Calculations on SrAg2GaS4(100) in I-42m (10.1 Å thick layer) with r2SCAN meta-GGA (remark: doubtful: the cells may differ in a second way, such as a distortion that only some of them made, so their differences needn't come from the stated change) yield a density of states N(E) averaged over approximately EF ± 0.2 eV of 0.420 states/eV per atom.

With DFT-LDA, we obtain for Cd3ZnS3Se in R3m a density of states N(E) averaged over approximately EF ± 0.2 eV of 0.144 states/eV per atom.

With r2SCAN meta-GGA, we obtain for Ti3Sn in Pm-3m (-1.2% (110) biaxial strain) a density of states N(E) averaged over approximately EF ± 0.2 eV of 1.210 states/eV per atom, an energy relative to the unstrained structure of 4.153 meV per atom and an average in-plane normal stress (+ tensile, − compressive) of -3.111 GPa.

With r²SCAN+rVV10, we obtain for WCrB(001) in Pnma (10.6 Å thick layer) a density of states N(E) averaged over approximately EF ± 0.2 eV of 0.613 states/eV per atom.

With GGA-PBEsol, we obtain for In3NAsSb in P3m1 (+1% uniaxial strain parallel to [1-100]) a density of states N(E) averaged over approximately EF ± 0.2 eV of 0.185 states/eV per atom, an energy relative to the unstrained structure of 0.196 meV per atom and a stress along the uniaxial loading direction (positive for tension) of 0.344 GPa.

Calculations on YCoAl2 in Cmcm (in the unit cell of YCoIn2) with HSE06 hybrid DFT yield a density of states N(E) averaged over approximately EF ± 0.2 eV of 0.467 states/eV per atom.

With GW (G₀W₀@PBEsol), we obtain for rock-salt ScSe (-3% (111) biaxial strain) a density of states N(E) averaged over approximately EF ± 0.2 eV of 0.531 states/eV per atom and an average Fermi velocity of 7.067 10⁵ m/s.

With optB88-vdW, we obtain for TaMo2 in Fd-3m (in the unit cell of TaCr2) a density of states N(E) averaged over approximately EF ± 0.2 eV of 1.191 states/eV per atom.

Calculations on Sb2CrO2S3 in I4/mmm with HSE06 hybrid DFT yield a density of states N(E) averaged over approximately EF ± 0.2 eV of 0.256 states/eV per atom, a spin polarization near EF of 25.87 % and a maximum local spin moment of 3.011 μB.

Calculations on LaRuSi2 in Cmcm (on the lattice of LaFeSi2) with HISS yield a density of states N(E) averaged over approximately EF ± 0.2 eV of 0.348 states/eV per atom.

Calculations on Hf2Mo in C2/m with HSE06 hybrid DFT yield a density of states N(E) averaged over approximately EF ± 0.2 eV of 1.005 states/eV per atom and an average Fermi velocity of 4.046 10⁵ m/s.

Calculations on Cr4CoNiB4 in Pmmm (+2% biaxial strain in the (100) plane) with HSE06 hybrid DFT yield a density of states N(E) averaged over approximately EF ± 0.2 eV of 0.343 states/eV per atom.

With GGA-PBEsol, we obtain for MoRu8 in I4/mmm a density of states N(E) averaged over approximately EF ± 0.2 eV of 1.071 states/eV per atom.

Calculations on Hf3CoNi2Si3 in P3m1 with GGA-PBEsol (remark: doubtful: the average over energy may be far from the value at the Fermi level itself, and can even change the other way) yield a density of states N(E) averaged over approximately EF ± 0.2 eV of 0.582 states/eV per atom.

Calculations on MgRh4Al3 in Cmmm (+0.5% (001) biaxial strain) with r2SCAN meta-GGA yield a density of states N(E) averaged over approximately EF ± 0.2 eV of 0.173 states/eV per atom, an energy relative to the unstrained structure of 0.705 meV per atom and an average in-plane normal stress (+ tensile, − compressive) of 1.857 GPa.

With BEEF-vdW, we obtain for BaFeO3 in Pm-3m (-2.25% biaxial strain in the (001) plane) a density of states N(E) averaged over approximately EF ± 0.2 eV of 0.241 states/eV per atom, a spin polarization near EF of -17.70 %, a maximum local spin moment of 2.916 μB, an energy relative to the unstrained structure of 9.863 meV per atom and an average in-plane normal stress (+ tensile, − compressive) of -5.784 GPa.

Calculations on η-AuSn4 in Ccce (+3% uniaxial strain along [100]) with HSE06 hybrid DFT yield a density of states N(E) averaged over approximately EF ± 0.2 eV of 0.411 states/eV per atom and a stress along the uniaxial loading direction (positive for tension) of 2.141 GPa.

Calculations on Sc3NbO in Pm-3m with DFT-LDA yield a density of states N(E) averaged over approximately EF ± 0.2 eV of 1.093 states/eV per atom, an isotropic shear modulus μ (Hill approximation) of 61.82 GPa, a VRH-averaged elastic modulus E of 158.9 GPa, a C11 of 188.1 GPa, a C12 of 91.10 GPa and a C44 of 72.73 GPa.

Calculations on Cd5Cu in Pmmm (on the lattice of Ag5Cu) with GGA-PBEsol yield a density of states N(E) averaged over approximately EF ± 0.2 eV of 0.287 states/eV per atom, a directionally averaged bare plasma frequency of 8.913 eV and a product of resistivity and electron mean free path, averaged over directions of 8.455 10⁻¹⁶ Ω m².

Calculations on the (110) surface of CrZn4 in I4/m (12.6 Å film) with HSE12s yield a density of states N(E) averaged over approximately EF ± 0.2 eV of 0.262 states/eV per atom, a spin polarization near EF of -10.67 % and a maximum local spin moment of 4.045 μB.

With mBEEF, we obtain for SiP in I4mm (in the unit cell of GeP) a density of states N(E) averaged over approximately EF ± 0.2 eV of 0.198 states/eV per atom and an average Fermi velocity of 14.64 10⁵ m/s.

Calculations on SrAg2SnSe4 in I-42m with SCAN yield a density of states N(E) averaged over approximately EF ± 0.2 eV of 0.024 states/eV per atom.

Calculations on Nb4V2Mo3 in P-3m1 with r²SCAN+D3(BJ)-ATM+SOC yield a density of states N(E) averaged over approximately EF ± 0.2 eV of 1.028 states/eV per atom.

With HSE06 hybrid DFT, we obtain for TiRu4Al3 in P4/mmm a density of states N(E) averaged over approximately EF ± 0.2 eV of 0.515 states/eV per atom.

With MS-B86bl, we obtain for B4N2PAs in P3m1 ([11-20]–[0001] shear strain: +0.75%) a density of states N(E) averaged over approximately EF ± 0.2 eV of 0.051 states/eV per atom, an energy relative to the unstrained structure of 0.264 meV per atom and a shear stress τ of 1.107 GPa.

With DFT-LDA, we obtain for hcp Hf(0001) in P6_3/mmc (7.5 Å thick layer) a density of states N(E) averaged over approximately EF ± 0.2 eV of 1.664 states/eV per atom.

With r²SCAN+rVV10, we obtain for MoSn2S3Se3 in R3 a density of states N(E) averaged over approximately EF ± 0.2 eV of 0.279 states/eV per atom.

With N12, we obtain for La2PtCuGe4 in Amm2 a density of states N(E) averaged over approximately EF ± 0.2 eV of 0.401 states/eV per atom.

With HSE12s, we obtain for Zr2SnN in R3m a density of states N(E) averaged over approximately EF ± 0.2 eV of 0.320 states/eV per atom and an average Fermi velocity of 7.420 10⁵ m/s.

Calculations on NbV2B6 in P6/mmm with GGA-PBEsol yield a density of states N(E) averaged over approximately EF ± 0.2 eV of 0.408 states/eV per atom, an isotropic shear modulus μ (Hill approximation) of 238.4 GPa, a VRH-averaged elastic modulus E of 564.6 GPa, a C11 of 670.6 GPa, a C12 of 121.8 GPa and a C13 of 156.6 GPa.

Calculations on CuMg3Zn2 in Amm2 with r2SCAN meta-GGA yield a density of states N(E) averaged over approximately EF ± 0.2 eV of 0.291 states/eV per atom.

With r2SCAN meta-GGA, we obtain for Zr3NbGa2C2 in P3m1 a density of states N(E) averaged over approximately EF ± 0.2 eV of 0.343 states/eV per atom.